DFT results

According to OFR2, trigonal AlRh2Si2 [P-3m1] (on the lattice of Ni2AlSi2) has a density of states within about 0.2 eV of the Fermi level of 0.190 states/eV per atom.

According to r2SCAN meta-GGA, BaCm(CO3)2F [R-3m] has a sizes of spin moments (with spin-orbit coupling, Cm) of 6.23 μB.

At the r2SCAN meta-GGA level, orthorhombic Al2Ga3Sr3 [Cmcm] shows a mean Bader basin volume (Sr) of 21.0 Å³, a mean Bader basin volume (Ga) of 33.1 Å³ and a mean Bader basin volume (Al) of 21.7 Å³.

According to r²SCAN+U+rVV10, MoF5 [C2/m] has a mean phonon frequency (Mo) of 272 cm-1 and a mean phonon frequency (F) of 317 cm-1.

According to r²SCAN with spin–orbit coupling, orthorhombic Ge5Ru3Y2 [Ibam] (remark: The undoped crystal's own electrons and holes change the coefficient by 10 μV/K or more up to 10²⁰ per cm³ at 300 K, up to 10²¹ at 600 K and up to 10²¹ at 900 K, and the second set's often at heavier doping and lower temperature too. Those values hang on the overlap, and on giving electrons and holes the same relaxation time. HSE06 gives these bands no gap) has a undoped conductivity over relaxation time (a, 300 K) of 33 ×10¹⁸ per Ω m s, a undoped conductivity over relaxation time (a, 600 K) of 44 ×10¹⁸ per Ω m s, a undoped conductivity over relaxation time (a, 900 K) of 50 ×10¹⁸ per Ω m s, a undoped conductivity over relaxation time (b, 300 K) of 12 ×10¹⁸ per Ω m s, a undoped conductivity over relaxation time (b, 600 K) of 15 ×10¹⁸ per Ω m s and a undoped conductivity over relaxation time (b, 900 K) of 18 ×10¹⁸ per Ω m s.

At the r2SCAN meta-GGA level, cubic Ag7Rh [Fm-3m] shows a permittivity at 633 nm (ε1) of -21 and a permittivity at 633 nm (ε2) of 22.

At the r2SCAN meta-GGA level, Mg2NiGa8 [P4/mmm] (remark: metallic, and in good metals electrons carry most of the heat) shows a bulk over shear modulus of 3.33, a longitudinal sound speed of 4.05 km/s, a transverse sound speed of 1.88 km/s, a mean sound speed of 2.11 km/s, a Debye temperature of 246 K and a minimum lattice thermal conductivity of 0.66 W/(m K).

According to r2SCAN meta-GGA, tetragonal GdKNaNbO5 [P4/nmm] has a magnetic moment of 0.8 μB/atom.

At the SOGGA level, rutile germanium dioxide (+3.6% shear strain between [001] and [100]) (remark: without LO-TO splitting) shows a highest zone-center phonon of 823 cm-1. In the lab, unstrained GeO2 (rutile, P42/mnm) shows a highest zone-centre phonon of 870 cm⁻¹ (B2g Raman).

At the r²SCAN shifted to the HSE06 gap level, rhombohedral EuLi3MnN3 [R-3] shows a calculated onset above band gap of 0.01 eV, an onset of direct absorption at 10 per μm of 1.20 eV and an efficiency of an ideal solar cell 0.5 μm thick by direct absorption of 33.2 %.

According to r²SCAN+rVV10, trigonal BaFeO6Se [P312] (on the lattice of BaFeTeO6) (remark: doubtful) has a magnetic moment of 0.2 μB/atom.

According to r²SCAN+rVV10, trigonal Ba9Bi3N2 [P-3m1] has a shear modulus of 17.7 GPa, a Young's modulus of 44.1 GPa, a Poisson ratio of 0.24, a density of 6.27 g/cm³, a hydrostatic bulk modulus of 28.7 GPa and a universal anisotropy index of 0.03.

According to r2SCAN meta-GGA, tetragonal Cu4IrZr5 [P4/mmm] has a volume of 17 Å³/atom.

At the r²SCAN with spin–orbit coupling level, monoclinic CoNi2 [C2/c] shows a spin magnetisation of 1.21 T.

According to r2SCAN meta-GGA, tetragonal InPd6W [P4/mmm] has a volume of 15 Å³/atom.

According to r²SCAN with HSE06 band edges, K2NiF4-type dicalcium silicate has a p type limit above valence band of 0.82 eV and a n type limit below conduction band of 1.17 eV.

At the r2SCAN meta-GGA level, monoclinic Ag2Au8Mn [C2/m] shows an elastic constant (C11) of 180 GPa, an elastic constant (C12) of 127 GPa, an elastic constant (C13) of 108 GPa, an elastic constant (C22) of 164 GPa, an elastic constant (C23) of 125 GPa and an elastic constant (C33) of 183 GPa.

At the GGA-PBEsol level, hexagonal GaInP3Sc [P63mc] shows a lowest optical phonon at the zone centre (negative if imaginary) of 18.65 cm⁻¹.

At the r²SCAN+rVV10 level, CdGaSbTe [R3m] shows a mean Bader charge (Cd) of 0.50 e, a mean Bader charge (Ga) of 0.47 e, a mean Bader charge (Sb) of -0.38 e and a mean Bader charge (Te) of -0.59 e.

At the r2SCAN meta-GGA level, tetragonal BiPd14Zn [P4/mmm] shows a volume of 15 Å³/atom.

At the r2SCAN meta-GGA level, Y3PdCu2 [Cmmm] shows a nearest neighbours (Y–Cu) of 3.00 Å and a nearest neighbours (Y–Pd) of 3.01 Å.

At the PBEsol+DMFT level, tetragonal HfNbSn [I4/mmm] shows a largest lasting moment of a d shell in the paramagnet of 0.085 μB, a largest instantaneous moment of a d shell of 1.721 μB and a mass enhancement of the quasiparticles of 1.062.

At the vdW-DF-cx level, orthorhombic AuBiTl2 [Cmcm] shows a formation energy of 0.0 eV/atom.

According to r2SCAN meta-GGA, trigonal ordered Mg0.5Zn1.5IrSi [P3m1] has a permittivity at 633 nm (ε1) of 4.7 and a permittivity at 633 nm (ε2) of 11.